First-principles data

formula	space group	theory	result
ZnCN$_2$	R$\bar{3}$m	DFT-LDA	cell volume V (hexagonal axes) 121.6 Å³; number of atoms in the cell 12
HfZrTiSe6	P312	vdW-DF-cx	volume of the unit cell (Z = 1) 209.5 Å³
YMg2	P63/mmc	DFT-LDA	unit cell volume (Z = 4) 292.1 Å³
YCr$_2$Fe$_2$	I4/mmm	DFT (r2SCAN)	cell volume V 161.1 Å³; number of atoms in the cell 10
Sr2Cu4AgGe3	P-4m2	DFT (r2SCAN)	volume of the conventional unit cell (10 atoms) 187.4 Å³; volume per atom 18.74 Å³
CdB$_2$O$_4$	I4/m	DFT (PBEsol)	unit cell volume (Z = 2) 143.5 Å³; volume per atom 10.25 Å³
LiSr$_2$Ge$_3$	Fddd	DFT (r2SCAN)	volume of the conventional unit cell (96 atoms) 2396 Å³
BaCaTiSnO6	F-43m	rigid-ion Morse (force field)	cell volume V 512.3 Å³; number of atoms in the cell 40
MoReOs$_2$	Cmcm	DFT (r2SCAN)	volume of the conventional unit cell (Z = 4) 232.8 Å³
V$_4$SiTe$_8$	F$\bar{4}$3m	r²SCAN+rVV10	volume of the unit cell (52 atoms) 1352 Å³
NbSi$_5$C$_6$	P$\bar{4}$m2	GFN1-xTB (tight binding)	cell volume V (12 atoms) 140.8 Å³
TaMoSiC$_3$	Cm	BEEF-vdW	unit cell volume 150.5 Å³; number of atoms in the cell 12; volume per atom 12.54 Å³
SrCaSb	I4/mmm	MACE-MPA-0 (machine-learned potential)	unit cell volume (Z = 4) 417.4 Å³; volume per atom 34.78 Å³
BaSiC$_3$	P6/mmm	DFT (r2SCAN)	unit cell volume 163.3 Å³; number of atoms in the cell 10
half-Heusler TiNiSn	-	PET-OMat-S (machine-learned potential)	volume of the conventional unit cell 210.2 Å³; number of atoms in the cell 12; volume per atom 17.51 Å³
Ra$_2$LaBiO$_6$	P4/mnc	DFT (r2SCAN)	conventional cell volume (Z = 2) 352.8 Å³; volume per atom 17.64 Å³
W$_2$Mo	I4/mmm	EAM (force field)	unit cell volume (Z = 2) 95.33 Å³; volume per atom 15.89 Å³
La$_2$Au$_3$Zn	Pmm2	DFT (r2SCAN)	conventional cell volume 143.3 Å³; number of atoms in the cell 6
AgCuBr$_6$	R$\bar{3}$	DFT (r2SCAN)	volume of the conventional unit cell (hexagonal axes) 647.1 Å³; number of atoms in the cell 24
InBiS	C2/m	HSE06+D3(BJ)	unit cell volume (Z = 4) 327.9 Å³; volume per atom 27.33 Å³
Co$_8$Ni$_3$Cu$_3$	P$\bar{6}$m2	DFT (r2SCAN)	cell volume V 151.3 Å³; number of formula units Z 1
n = 3 Ruddlesden–Popper Sr$_4$Ti$_3$O$_{10}$	-	r²SCAN+D3(BJ)	unit cell volume (34 atoms) 424.9 Å³; volume per atom 12.50 Å³
AgTiO$_2$F	Ima2	DFT (r2SCAN)	volume of the unit cell (Z = 4) 233.0 Å³; volume per atom 11.65 Å³
NaICl2	C2/c	WC	conventional cell volume (16 atoms) 483.7 Å³
CsCl-type RuSi	-	DFT (r2SCAN)	cell volume V (2 atoms) 24.81 Å³
AlGa$_2$N$_3$	Cc	PET-OMat-S (machine-learned potential)	cell volume (Z = 4) 272.9 Å³; volume per atom 11.37 Å³
MgAl$_2$HfO$_6$	P4/mmm	DFT (r2SCAN)	volume of the conventional unit cell (Z = 1) 94.43 Å³
ordered InP$_{0.5}$Sb$_{0.5}$	P3m1	DFT (PBE)	unit cell volume 125.0 Å³; number of atoms in the cell 4
Ga$_2$Al$_6$N$_4$Sb$_3$As	Cm	DFT (PBEsol)	unit cell volume (32 atoms) 579.2 Å³; volume per atom 18.10 Å³
rock-salt ScN	Fm$\bar{3}$m	DFT-LDA	volume of the conventional unit cell 87.12 Å³; number of atoms in the cell 8
TaVC	P3m1	DFT (r2SCAN)	conventional cell volume (Z = 1) 37.07 Å³; volume per atom 12.36 Å³
CaAs$_4$	P4$_1$2$_1$2	r²SCAN+rVV10	unit cell volume 536.2 Å³; number of formula units Z 4